{"compound": "AcBa4AsS4", "space_group": "I4/m, tetragonal", "method": "r2SCAN+rVV10", "conventional cell volume (20 atoms) [Å³]": 655.2, "volume per atom [Å³]": 32.76}
{"compound": "SnTe2 (tin ditelluride)", "space_group": "P-3m1, trigonal", "method": "LDA", "unit-cell volume [Å³]": 87.83, "number of formula units Z": 1}